{"compound": "InAl2N3", "space_group": "P-3m1, trigonal", "method": "WC", "unit-cell volume [Å³]": 58.48, "number of formula units Z": 1}
{"compound": "HgGa2S2", "space_group": "P-6m2, hexagonal", "method": "r²SCAN", "unit-cell volume [Å³]": 123.8, "number of atoms in the cell": 5}